First-principles data

At the r2SCAN level, the 99Ru Mössbauer spectrum of Zn7Ru (No. 225) shows an isomer shift against Ru metal (Ru) of -0.70 mm/s and a quadrupole coupling (Ru) of 0.00 mm/s.
At the r2SCAN level, the 99Ru Mössbauer spectrum of Cu3RuLa2 (No. 8) shows an isomer shift against Ru metal (Ru) of -0.03 mm/s, a quadrupole coupling (Ru) of -0.62 mm/s, a field gradient Vzz (Ru) of -8.06 ×10²¹ V/m² and a field gradient's asymmetry (Ru) of 0.13.
At the r2SCAN level, the 99Ru Mössbauer spectrum of RhRuVMg (No. 216) shows an isomer shift against Ru metal (Ru) of -0.17 mm/s and a quadrupole coupling (Ru) of 0.00 mm/s.
According to r2SCAN, the 99Ru Mössbauer spectrum of Ru2Ho3Ge3 (No. 63) has an isomer shift against Ru metal (Ru) of -0.38 mm/s, a quadrupole coupling (Ru) of -0.46 mm/s, a field gradient Vzz (Ru) of -5.91 ×10²¹ V/m² and a field gradient's asymmetry (Ru) of 0.53.
According to r2SCAN, the 99Ru Mössbauer spectrum of BiRuSb (No. 14) has an isomer shift against Ru metal (Ru) of -0.62 mm/s, a quadrupole coupling (Ru) of 1.03 mm/s, a field gradient Vzz (Ru) of 13.3 ×10²¹ V/m² and a field gradient's asymmetry (Ru) of 0.72.
At the r2SCAN+rVV10 level, the 99Ru Mössbauer spectrum of RuCs3O3 (No. 63) shows an isomer shift against Ru metal (Ru) of 0.22 mm/s, a quadrupole coupling (Ru) of -1.49 mm/s, a field gradient Vzz (Ru) of -19.2 ×10²¹ V/m² and a field gradient's asymmetry (Ru) of 0.41.
At the r2SCAN level, the 99Ru Mössbauer spectrum of PbRuF6 (P-1) shows an isomer shift against Ru metal (Ru) of -0.33 mm/s, a quadrupole coupling (Ru) of 1.73 mm/s, a field gradient Vzz (Ru) of 22.3 ×10²¹ V/m² and a field gradient's asymmetry (Ru) of 0.26.
According to r2SCAN, the 99Ru Mössbauer spectrum of HoRu2Si2 (I4/mmm) has an isomer shift against Ru metal (Ru) of -0.28 mm/s, a quadrupole coupling (Ru) of 0.48 mm/s, a field gradient Vzz (Ru) of 6.21 ×10²¹ V/m² and a field gradient's asymmetry (Ru) of 0.00.
According to r2SCAN, the 99Ru Mössbauer spectrum of In5RuHf (No. 123) has an isomer shift against Ru metal (Ru) of -0.67 mm/s, a quadrupole coupling (Ru) of 0.17 mm/s, a field gradient Vzz (Ru) of 2.13 ×10²¹ V/m² and a field gradient's asymmetry (Ru) of 0.00.
According to r2SCAN, the 99Ru Mössbauer spectrum of Sc4Ru2CuAl (R-3m) has an isomer shift against Ru metal (Ru) of 0.09 mm/s and a quadrupole coupling (Ru) of 0.02 mm/s.
According to r2SCAN, the 99Ru Mössbauer spectrum of In2RuHf6 (No. 189) has an isomer shift against Ru metal (Ru) of 0.19 mm/s, a quadrupole coupling (Ru) of 1.39 mm/s, a field gradient Vzz (Ru) of 18.0 ×10²¹ V/m² and a field gradient's asymmetry (Ru) of 0.00.
According to r2SCAN, the 99Ru Mössbauer spectrum of ScRuRhGe (F-43m) has an isomer shift against Ru metal (Ru) of -0.64 mm/s and a quadrupole coupling (Ru) of 0.00 mm/s.
According to r2SCAN, the 99Ru Mössbauer spectrum of Ru4Ga3Sn (P4/mmm) has an isomer shift against Ru metal (Ru) of -0.65 mm/s, a quadrupole coupling (Ru) of -0.03 mm/s, a field gradient Vzz (Ru) of -0.41 ×10²¹ V/m² and a field gradient's asymmetry (Ru) of 0.01.
According to r2SCAN, the 99Ru Mössbauer spectrum of Mo3RuB3 (Cmcm) has an isomer shift against Ru metal (Ru) of -0.07 mm/s, a quadrupole coupling (Ru) of 0.42 mm/s, a field gradient Vzz (Ru) of 5.36 ×10²¹ V/m² and a field gradient's asymmetry (Ru) of 0.52.
At the r2SCAN level, the 99Ru Mössbauer spectrum of La2Ru3Al (P63/mmc) shows an isomer shift against Ru metal (Ru) of -0.05 mm/s, a quadrupole coupling (Ru) of -0.52 mm/s, a field gradient Vzz (Ru) of -6.65 ×10²¹ V/m² and a field gradient's asymmetry (Ru) of 0.62.